At the r2SCAN level, monoclinic Bi3ScMo2O12 (C2/c, monoclinic) shows an electron effective mass me* at 2° from c of 1.5 m_0, an effective mass of electrons at an angle of 2° to the normal of the (100) plane of 9.9 m_0 and an electron mass parallel to the b-axis of 12 m_0.
At the r²SCAN+U level, triclinic BaV3O8 (P-1, triclinic) shows an effective mass of electrons at an angle of 23° to the normal of the (100) plane of 2.4 m_0, an effective mass of electrons at an angle of 5° to the crystallographic b axis of 5.2 m_0 and an electron mass 4° off the ab-plane normal of 17 m_0.
At the r²SCAN+U level, monoclinic MnPd2F8 (C2/c, monoclinic) shows an effective mass of electrons along the crystallographic c axis of 1.2 m_0, a conduction-band effective mass along the bc-plane normal of 13 m_0 and an electron mass parallel to the b-axis of 16 m_0.
According to r2SCAN, trigonal K3Li2PtF9 (P-3m1, trigonal) has an electron effective mass in the ab plane of 2.9 m_0 and an effective mass of electrons along the crystallographic c axis of 21 m_0.